[r²SCAN] WRu3 in P-6m2: thermal expansion coefficient along the a axis at 300 K = 6.3 ×10⁻⁶ K⁻¹, coefficient of linear thermal expansion (CLTE) parallel to b at 300 K = 6.3 ×10⁻⁶ K⁻¹, coefficient of thermal expansion (CTE) in the c direction at 300 K = 8.0 ×10⁻⁶ K⁻¹
[r²SCAN] wurtz-stannite Cu2FeSiS4: thermal expansion coefficient along the a axis at 300 K = 6.3 ×10⁻⁶ K⁻¹, coefficient of linear thermal expansion (CLTE) parallel to b at 300 K = 12.3 ×10⁻⁶ K⁻¹, coefficient of thermal expansion (CTE) in the c direction at 300 K = 7.3 ×10⁻⁶ K⁻¹
[r²SCAN] Ba2MnZn2As2O2 in I4/mmm: thermal expansion coefficient along the a axis at 300 K = 13.9 ×10⁻⁶ K⁻¹, coefficient of linear thermal expansion (CLTE) parallel to b at 300 K = 13.9 ×10⁻⁶ K⁻¹, coefficient of thermal expansion (CTE) in the c direction at 300 K = 19.8 ×10⁻⁶ K⁻¹
[r²SCAN] Ti4GeSi3 in P21/m: thermal expansion coefficient along the a axis at 300 K = 7.1 ×10⁻⁶ K⁻¹, coefficient of linear thermal expansion (CLTE) parallel to b at 300 K = 8.3 ×10⁻⁶ K⁻¹, coefficient of thermal expansion (CTE) in the c direction at 300 K = 10.3 ×10⁻⁶ K⁻¹
[r²SCAN] cristobalite-type BAsO4 in I-4: thermal expansion coefficient along the a axis at 300 K = 7.9 ×10⁻⁶ K⁻¹, coefficient of linear thermal expansion (CLTE) parallel to b at 300 K = 7.9 ×10⁻⁶ K⁻¹, coefficient of thermal expansion (CTE) in the c direction at 300 K = -0.2 ×10⁻⁶ K⁻¹
[r²SCAN] Zn2PN3 in Cmc21: thermal expansion coefficient along the a axis at 300 K = 5.6 ×10⁻⁶ K⁻¹, coefficient of linear thermal expansion (CLTE) parallel to b at 300 K = 6.9 ×10⁻⁶ K⁻¹, coefficient of thermal expansion (CTE) in the c direction at 300 K = 2.9 ×10⁻⁶ K⁻¹
[r²SCAN] Al7BN8 in Cm: thermal expansion coefficient along the a axis at 300 K = 2.3 ×10⁻⁶ K⁻¹, coefficient of linear thermal expansion (CLTE) parallel to b at 300 K = 4.6 ×10⁻⁶ K⁻¹, coefficient of thermal expansion (CTE) in the c direction at 300 K = 3.7 ×10⁻⁶ K⁻¹